Q: What does PBEsol, harmonic give for Zr₅C₄N in R3̄m?
A: The ratio of upper to lower edge frequency of the lowest phonon band gap (PBEsol, 1 if no gap) is 1.157, the PBEsol zero-point energy is 69.1 meV/atom and the vibrational entropy at 298 K (PBEsol) is 169 J/(mol K).

Task: estimate the r2SCAN meta-GGA result for Hf4In5Ga2 in P2/m.
Answer: energy above the convex hull 90 meV/atom, cohesion energy 4.21 eV/atom, Fermi-level density of states 0.35 per eV per atom, band-structure Sommerfeld coefficient γ_band 9.1 mJ/(mol K²), mass per unit volume 10.44 g/cc and ΔE_f with SOC -0.293 eV/atom